DFT results

r2SCAN+U predicts that NaMgVO4 in Pnma has a mean atomic volume of 11.8 Å³/atom. r2SCAN+rVV10 gives HgMgSeS in No. 160 an n-type DOS effective mass of 0.11 m₀, a N$_c$ at 300 K of 9e+17 cm⁻³, an energy difference between the first and second conduction bands of 2.43 eV, an effective mass (holes) of 0.73 m₀, a DOS effective mass m*$_{DOS}$ (holes) of 1.8 m₀ and a hole effective density of states (Nv) at 300 K of 6.3e+19 cm⁻³.